Task: estimate the r2SCAN+rVV10 result for δ-NbN (100) on tetragonal ZrH2 (112).
Answer: separation work 2.14 J m-2, shortest interatomic distance across the interface 2.13 Å and work function of NbN minus that of ZrH2 -0.06 eV

Q: What does r²SCAN give for TbDyCu2O2Se2 [P4mm, #99]?
A: The average QTAIM charge of Tb is 2.10 e, the average QTAIM charge of Dy is 2.11 e, the average QTAIM charge of Cu is 0.35 e, the average QTAIM charge of O is -1.39 e and the average QTAIM charge of Se is -1.07 e.

Task: estimate the r²SCAN result for amorphous SiO2/largely crystalline HfO2 with a mixed oxide layer of 75% Ga and 25% Al (remark: a learned potential made the glass).
Answer: ΔVT 0.098 V, additional thickness 2.044 Å and ΔE per cation vs. crystalline oxide 0.319 eV

Q: What does r²SCAN give for Zr3Al2 [P42/mnm, #136]?
A: The L* value is 72, the a* is 2, the CIE 1976 b* coordinate is -1 and the C* (CIELAB color) is 2.